Calculated properties

Q: What does DFT (r2SCAN) give for AgIn2AsTe2 (I-4m2) (remark: without scattering by electrons)?
A: The lattice thermal conductivity along the a axis at 300 K from the Boltzmann transport equation with r2SCAN is 2.83 W/(m K), the κL along b at 300 K (r2SCAN, phonon BTE) is 2.83 W/(m K), the c-axis phonon thermal conductivity κph at T = 300 K (Boltzmann transport equation, r²SCAN meta-GGA) is 1.63 W/(m K), the r2SCAN-BTE orientationally averaged lattice thermal conductivity at 300 K in the isotopically pure limit is 2.44 W/(m K) and the lattice thermal conductivity along the most conductive direction at 300 K (BTE, r2SCAN) is 2.83 W/(m K).

Q: What does DFT (r2SCAN) give for Ba3Ca2Si2N6 (C2/c)?
A: The lattice thermal conductivity along the a axis at 300 K from the Boltzmann transport equation with r2SCAN is 2.90 W/(m K), the κL along b at 300 K (r2SCAN, phonon BTE) is 2.46 W/(m K), the c-axis phonon thermal conductivity κph at T = 300 K (Boltzmann transport equation, r²SCAN meta-GGA) is 2.46 W/(m K), the phonon MFP at 50% of cumulative κL at 300 K from the Boltzmann transport equation with r2SCAN is 28.6 nm, the r2SCAN-BTE orientationally averaged lattice thermal conductivity at 300 K in the isotopically pure limit is 2.61 W/(m K) and the relative weight of four-phonon processes in the scattering of heat-conducting phonons at 300 K (r2SCAN Boltzmann transport) is 7.0 %.

Task: estimate the DFT (r2SCAN) result for monoclinic scandium oxyfluoride.
Answer: lattice thermal conductivity along the a axis at 300 K from the Boltzmann transport equation with r2SCAN 6.52 W/(m K), κL along b at 300 K (r2SCAN, phonon BTE) 8.20 W/(m K), c-axis phonon thermal conductivity κph at T = 300 K (Boltzmann transport equation, r²SCAN meta-GGA) 9.14 W/(m K), phonon MFP at 50% of cumulative κL at 300 K from the Boltzmann transport equation with r2SCAN 10.3 nm, r2SCAN-BTE orientationally averaged lattice thermal conductivity at 300 K in the isotopically pure limit 8.02 W/(m K) and relative weight of four-phonon processes in the scattering of heat-conducting phonons at 300 K (r2SCAN Boltzmann transport) 8.0 %

Q: What does DFT (r2SCAN) give for CuHg2BS4 (I-4)?
A: The lattice thermal conductivity along the a axis at 300 K from the Boltzmann transport equation with r2SCAN is 0.87 W/(m K), the κL along b at 300 K (r2SCAN, phonon BTE) is 0.87 W/(m K), the c-axis phonon thermal conductivity κph at T = 300 K (Boltzmann transport equation, r²SCAN meta-GGA) is 0.60 W/(m K), the phonon MFP at 50% of cumulative κL at 300 K from the Boltzmann transport equation with r2SCAN is 18.3 nm, the r2SCAN-BTE orientationally averaged lattice thermal conductivity at 300 K in the isotopically pure limit is 0.79 W/(m K) and the relative weight of four-phonon processes in the scattering of heat-conducting phonons at 300 K (r2SCAN Boltzmann transport) is 29.0 %.

Q: What does DFT (r2SCAN) give for YScO2(O2) (Cm)?
A: The lattice thermal conductivity along the a axis at 300 K from the Boltzmann transport equation with r2SCAN is 13.72 W/(m K), the κL along b at 300 K (r2SCAN, phonon BTE) is 12.19 W/(m K), the c-axis phonon thermal conductivity κph at T = 300 K (Boltzmann transport equation, r²SCAN meta-GGA) is 11.18 W/(m K), the phonon MFP at 50% of cumulative κL at 300 K from the Boltzmann transport equation with r2SCAN is 35.4 nm, the r2SCAN-BTE orientationally averaged lattice thermal conductivity at 300 K in the isotopically pure limit is 12.35 W/(m K) and the relative weight of four-phonon processes in the scattering of heat-conducting phonons at 300 K (r2SCAN Boltzmann transport) is 3.5 %.